DFT results

Crystal, Space group, Functional, Result
tetragonal Tc₂LaKO₆, "P4/mmm, No. 123", r²SCAN+rVV10, unit cell volume (10 atoms) 123.3 Å³
rhombohedral ordered Rb₀.₅K₀.₅Cl, "R-3m, No. 166", PET-OMat-S+D3(BJ) (machine-learned potential), unit cell volume (hexagonal axes) 398.0 Å³; number of atoms in the cell 12; volume per atom 33.17 Å³
Ta3AlB8, P6/mmm, r2SCAN, unit cell volume 108.0 Å³; number of formula units Z 1
trigonal ordered Mg₀.₃₇₅Hg₀.₆₂₅S₀.₈₇₅Se₀.₁₂₅, "P3m1, No. 156", PBEsol, unit cell volume 396.9 Å³; number of atoms in the cell 16
TaAu3, P-6m2, MACE-MPA-0 (machine-learned potential), unit cell volume 72.10 Å³; number of formula units Z 1; volume per atom 18.02 Å³
tetragonal CuTi₂Hf, "P4/mmm, No. 123", MS-PBEl, unit cell volume 67.70 Å³; number of formula units Z 1; volume per atom 16.92 Å³
Ti6CuPd, Pm-3, EAM (force field), unit cell volume (Z = 1) 136.7 Å³
orthorhombic GaNiLi₂F₇, "Ima2, No. 46", PBE+U, unit cell volume (Z = 4) 532.0 Å³
tetragonal HgW₈, "I4/mmm, No. 139", HSE06, unit cell volume (Z = 2) 293.3 Å³
tetragonal AlKSi, "P4/nmm, No. 129", r2SCAN, unit cell volume 149.4 Å³; number of formula units Z 2
C2H10N2OTe3W, P21/c, HSE06+D3, unit cell volume (Z = 4) 1098 Å³; volume per atom 14.44 Å³
rhombohedral Co₆Mo₇, "R-3m, No. 166", r2SCAN, unit cell volume (hexagonal axes) 503.0 Å³; number of formula units Z 3
rhombohedral Po₃As₂, "R-3m, No. 166", r²SCAN+D3(BJ), "unit cell volume (hexagonal axes, Z = 3) 445.3 Å³"
Cu2AlBSe4, I-4, PET-MAD-S 1.6 (machine-learned potential), unit cell volume (16 atoms) 307.7 Å³
hexagonal Ti₄InN₃, "P6₃/mmc, No. 194", r2SCAN, unit cell volume 189.0 Å³; number of atoms in the cell 16
skutterudite-type NiSb₃, -, PBE, unit cell volume (Z = 8) 806.7 Å³
orthorhombic Mo₆Nb₅Ta, "Immm, No. 71", r2SCAN, unit cell volume 399.9 Å³; number of formula units Z 2; volume per atom 16.66 Å³
hexagonal YAlO3, P63/mmc, PBEsol, unit cell volume 116.7 Å³; number of atoms in the cell 10
tetragonal Ag₃ZrSc₂, "P4/mmm, No. 123", MACE-MPA-0 (machine-learned potential), unit cell volume (Z = 1) 122.9 Å³; volume per atom 20.48 Å³
cubic BAs, F-43m, HSE06, unit cell volume 108.6 Å³; number of formula units Z 4
Li16Sb2N8O, R-3, PBEsol, "unit cell volume (hexagonal axes, 81 atoms) 809.2 Å³; volume per atom 9.990 Å³"
monoclinic Al₃In₃Sb₃PAs₂, "Cm, No. 8", MACE-MPA-0+D3(BJ) (machine-learned potential), unit cell volume (24 atoms) 664.4 Å³; volume per atom 27.68 Å³
InGaPb2, P4/nmm, PBEsol, unit cell volume (8 atoms) 213.2 Å³; volume per atom 26.65 Å³
hexagonal InPdDy, "P-62m, No. 189", PBE, unit cell volume (Z = 3) 198.7 Å³; volume per atom 22.08 Å³